DFT results

DFT-PBE gives PSc (space group Fm-3m) (at the lattice parameters of ScAs) a mean density of states in a window of roughly ±0.2 eV centred on E_F of 0.126 states/eV per atom.
DFT-PBE predicts that Ag2Au (space group R-3m) has a mean density of states in a window of roughly ±0.2 eV centred on E_F of 0.267 states/eV per atom, an average v_F of 12.89 10⁵ m/s, an intraband plasma frequency ω_p (isotropic average) of 8.534 eV, an in-plane Drude plasma frequency of 8.863 eV, a Drude plasma frequency for light polarized along c of 7.835 eV and a direction-averaged ρλ of 8.994 10⁻¹⁶ Ω m².
LAK predicts that γ-TiCu (space group P4/nmm) has a mean density of states in a window of roughly ±0.2 eV centred on E_F of 0.530 states/eV per atom and an average v_F of 3.937 10⁵ m/s.
DFT-PBEsol gives CuAl (space group Pm-3m) a mean density of states in a window of roughly ±0.2 eV centred on E_F of 0.318 states/eV per atom, an average v_F of 8.820 10⁵ m/s, an elastic stiffness c11 of 123.1 GPa, an elastic stiffness c12 of 133.9 GPa and an elastic stiffness c44 of 53.76 GPa.
DFT-PBEsol gives Hg2Na (space group Fd-3m) (at the lattice parameters of NaAg2) a mean density of states in a window of roughly ±0.2 eV centred on E_F of 0.310 states/eV per atom.
DFT (r2SCAN) predicts that Pd2SnTi (space group Fm-3m) (at the lattice parameters of TiNi2Sn) has a mean density of states in a window of roughly ±0.2 eV centred on E_F of 0.519 states/eV per atom and an average v_F of 3.917 10⁵ m/s.
DFT (r2SCAN) predicts that NaSe2Ti (space group R-3m) has a mean density of states in a window of roughly ±0.2 eV centred on E_F of 0.316 states/eV per atom, an average v_F of 2.396 10⁵ m/s, a near-E_F spin polarization of 85.81 % and a maximum atom-resolved spin moment of 0.811 Bohr magnetons.
PBE+rVV10L predicts that the (001) face of Mo4Nb3 (space group C2/m) (slab thickness = 14.2 Å) has a mean density of states in a window of roughly ±0.2 eV centred on E_F of 0.791 states/eV per atom.
BLYP gives rock-salt CdO a mean density of states in a window of roughly ±0.2 eV centred on E_F of 0.043 states/eV per atom.
vdW-DF-cx predicts that Mo3N4Ti (space group Pm-3m) (remark: doubtful) has a mean density of states in a window of roughly ±0.2 eV centred on E_F of 0.730 states/eV per atom.
DFT-PBEsol gives Ni2TiZr (space group Fm-3m) a mean density of states in a window of roughly ±0.2 eV centred on E_F of 1.299 states/eV per atom and an average v_F of 3.143 10⁵ m/s.
DFT (r2SCAN) predicts that Ga3Ni2 (space group P-3m1) has a mean density of states in a window of roughly ±0.2 eV centred on E_F of 0.252 states/eV per atom.
DFT-PBEsol predicts that A15 GaNb3 has a mean density of states in a window of roughly ±0.2 eV centred on E_F of 1.441 states/eV per atom.
DFT (r2SCAN) predicts that CaLi2 (space group Fd-3m) has a mean density of states in a window of roughly ±0.2 eV centred on E_F of 0.713 states/eV per atom, a G_H of 7.56 GPa, a Young's modulus E in the Hill approximation of 19.59 GPa, an elastic stiffness c11 of 24.58 GPa, an elastic stiffness c12 of 11.69 GPa and an elastic stiffness c44 of 8.41 GPa.
vdW-DF-cx predicts that AgNi2Sn (space group Fm-3m) has a mean density of states in a window of roughly ±0.2 eV centred on E_F of 0.588 states/eV per atom, an average v_F of 5.930 10⁵ m/s, a G_H of 36.21 GPa, a Young's modulus E in the Hill approximation of 100.5 GPa, an elastic stiffness c11 of 160.2 GPa and an elastic stiffness c12 of 144.4 GPa.
PW91 gives hcp Hf (space group P63/mmc) a mean density of states in a window of roughly ±0.2 eV centred on E_F of 0.809 states/eV per atom, an intraband plasma frequency ω_p (isotropic average) of 4.159 eV, an in-plane Drude plasma frequency of 4.091 eV, a Drude plasma frequency for light polarized along c of 4.292 eV, a direction-averaged ρλ of 13.85 10⁻¹⁶ Ω m² and a (ρλ)_ab of 15.22 10⁻¹⁶ Ω m².
DFT-PBEsol predicts that C2NbSi (space group P3m1) has a mean density of states in a window of roughly ±0.2 eV centred on E_F of 0.605 states/eV per atom, an average v_F of 2.941 10⁵ m/s, a G_H of 87.03 GPa, a Young's modulus E in the Hill approximation of 228.0 GPa, an elastic stiffness c11 of 349.0 GPa and an elastic stiffness c12 of 128.4 GPa.
DFT-PBE gives Hg2TeS (space group Ima2) a mean density of states in a window of roughly ±0.2 eV centred on E_F of 0.387 states/eV per atom.
DFT-PBEsol gives the (0001) surface of Rh3Al (space group P63/mmc) (4.3 Å film) (remark: doubtful) a mean density of states in a window of roughly ±0.2 eV centred on E_F of 1.692 states/eV per atom.
DFT (r2SCAN) gives CN2NbTi2 (space group I4mm) a mean density of states in a window of roughly ±0.2 eV centred on E_F of 0.316 states/eV per atom, an intraband plasma frequency ω_p (isotropic average) of 6.780 eV, an in-plane Drude plasma frequency of 7.875 eV, a Drude plasma frequency for light polarized along c of 3.725 eV, a direction-averaged ρλ of 8.142 10⁻¹⁶ Ω m² and a (ρλ)_ab of 6.218 10⁻¹⁶ Ω m².
DFT (r2SCAN) gives B2 AgMg (space group Pm-3m) a mean density of states in a window of roughly ±0.2 eV centred on E_F of 0.268 states/eV per atom and an average v_F of 13.27 10⁵ m/s.
DFT-PBEsol predicts that Ni2Ti3 (space group P-3m1) (at the lattice parameters of Al3Ni2) has a mean density of states in a window of roughly ±0.2 eV centred on E_F of 1.470 states/eV per atom, a near-E_F spin polarization of -0.72 %, a maximum atom-resolved spin moment of 0.304 Bohr magnetons, an intraband plasma frequency ω_p (isotropic average) of 3.893 eV, an in-plane Drude plasma frequency of 3.569 eV and a Drude plasma frequency for light polarized along c of 4.472 eV.
DFT (LDA) predicts that Ga2Ni (space group P-3m1) has a mean density of states in a window of roughly ±0.2 eV centred on E_F of 0.428 states/eV per atom.
DFT-PBE predicts that hexagonal CW (space group P-6m2) has a mean density of states in a window of roughly ±0.2 eV centred on E_F of 0.144 states/eV per atom, an intraband plasma frequency ω_p (isotropic average) of 3.266 eV, an in-plane Drude plasma frequency of 3.304 eV, a Drude plasma frequency for light polarized along c of 3.189 eV, a direction-averaged ρλ of 25.33 10⁻¹⁶ Ω m² and a (ρλ)_ab of 23.97 10⁻¹⁶ Ω m².